Calculated properties

At the r²SCAN level, Cd2Yb3Li (space group P-3m1) shows an electronic density of states at the Fermi level N(E_F) of 1.09 per eV per atom.
At the r²SCAN+rVV10 level, NiBi3 (space group Pnma) shows an electronic density of states at the Fermi level N(E_F) of 0.46 per eV per atom.